- rhombohedral ScHf3Te8 (space group R-3m): r2SCAN+rVV10 color coordinate L* 71, a* coordinate in CIELAB color space 1, CIELAB yellow-blue coordinate b* 23, CIELAB chroma C* 23
- AgBi4F13 (space group I-4), interstitial Bi, in the growth that favours it most: r2SCAN with HSE06 band edges (remark: further charges may be stable) formation energy (charge +3, Fermi level at VBM) -4.01 eV, formation energy (charge +2, Fermi level at VBM) -0.95 eV, formation energy (charge +1, Fermi level at VBM) 2.25 eV, formation energy (charge 0, Fermi level at VBM) 6.34 eV, formation energy (charge -1, Fermi level at VBM) 9.96 eV, formation energy (charge -2, Fermi level at VBM) 14.05 eV
- orthorhombic ScAgGa (space group Cmcm): optPBE-vdW volume 19 Å3/atom
- cubic CuI (100) on cubic CdS (100), coincidence cell 2: r2SCAN+rVV10 with HSE06 band edges (remark: not checked against measurements) Ev(CuI) - Ev(CdS) 1.59 eV, Ec(CuI) - Ec(CdS) 2.03 eV
- tetragonal LaPd2O4 (space group I41/a), NM calculation: DFT (r2SCAN) bulk modulus K 155 GPa
- V3S2, sheet: MS-PBEl WF 4.2 eV
- Rb4Mn3Cl10 (space group I4/mmm): r2SCAN+U+rVV10 volume 27 Å3/atom
- non-crystalline Al50N50 (at.%), C at an interstitial site (C_i): hybrid DFT (HSE06) (remark: this method missed its lab check in oxides; a learned potential made the glass) spread (1σ) across sites of the vertical defect level above Ev for charge -2 to -1 0.43 eV, spread (1σ) across sites of the vertical defect level above Ev for charge -3 to -2 0.50 eV
- orthorhombic perovskite calcium zirconium trioxide: G₀W₀@r2SCAN, before the exciton theoretical fundamental gap from G0W0 without electron–hole interaction 6.27 eV
- 6H-zinc monosulfide: DFT (LDA) theoretical largest energy gap near the Fermi level 1.828 eV, theoretical occupied-unoccupied gap 1.828 eV [measured: band gap = 3.84 eV (6H)]
- monoclinic Mn3OF8 (space group Cc): r2SCAN+U Js 0.90 T
- triclinic Li4WO5 (space group P-1), Cl atom occupying an O lattice site (ClO), crystallographic site 2i, (x, y, z) = (0.28, 0.01, 0.25): r2SCAN with HSE06 band edges (remark: further charges may be stable) 0–0 transition energy for hole capture starting from charge state 0 3.91 eV, Franck–Condon shift for hole capture at charge 0 1.23 eV, average phonon energy ⟨ħω⟩ for hole trapping at a defect of charge 0 70 meV, lower-bound Huang-Rhys factor for capture of a hole by the defect with charge 0 17.5, classical activation energy for non-radiative capture of a hole by the defect with charge 0 1.47 eV, PL peak position for radiative hole capture by the 0 charge state 2.69 eV
- tetragonal NdCuOTe (space group P4/nmm), electrons: r2SCAN with spin–orbit coupling highest power factor normalised by the relaxation time at 300 K 18 ×10¹⁰ W/(m K² s), highest power factor normalised by the relaxation time at 600 K 47 ×10¹⁰ W/(m K² s), highest power factor normalised by the relaxation time at 900 K 74 ×10¹⁰ W/(m K² s)
- orthorhombic Ba4GaSbO8 (space group Cmmm): DFT (r2SCAN) bulk modulus divided by modulus of rigidity 2.04, longitudinal speed of sound 5.02 km/s, transverse elastic wave velocity vt 2.73 km/s, average sound speed v_avg 3.05 km/s, ΘD 362 K, glass limit of κ_lat 0.93 W/(m·K)
- orthorhombic Ta2BC (space group Cmcm): the Boltzmann equation for a metal (r2SCAN, scaled by Ziman's formula, with PBEsol's spin-orbit correction) electrical resistivity due to phonon scattering at 77 K in the Ziman approximation, using r2SCAN with any correction for spin-orbit interaction 5.56 μΩ-cm
- hexagonal Re3N (space group P-6m2): DFT (r2SCAN) net spin moment 0.0 μB/atom